First-principles data

Crystal & Space group & Functional & Opaque-surface solar absorptance α_sol [%] & Luminous transmittance T_lum for a 10 nm thin film [%] & Width of the photon-energy range with hyperbolic dispersion [eV] & Mean imaginary part of the interband dielectric function from 800 to 2500 nm \\
\hline
La6Sn3N2 & I4/mmm & r²SCAN & 59 & 37 & 0.00 & 16 \\
Cu3AsS4 & I-42m & r²SCAN & 67 & 51 & 0.00 & 11 \\
tetragonal ordered HgTe0.25Se0.5S0.25 & I-42m & r2SCAN+rVV10 & 68 & 42 & 0.00 & 4.3 \\
monoclinic Sr2AuBi2 intermetallic & C2/m & r2SCAN+rVV10 & 56 & 27 & 0.00 & 16 \\
Tl3RhO3 & P21/m & r2SCAN+rVV10 & 68 & 49 & 0.00 & 6.3 \\
orthorhombic barium zirconium oxide (Ba2ZrO3) & Immm & r²SCAN & 74 & 65 & 0.00 & 7.6 \\
trigonal lead europium sulfide (Pb2EuS3) & P-3m1 & r2SCAN+rVV10 & 70 & 68 & 0.00 & 4.1 \\
orthorhombic ZrAsSe & Immm & r²SCAN & 55 & 30 & 0.28 & 13 \\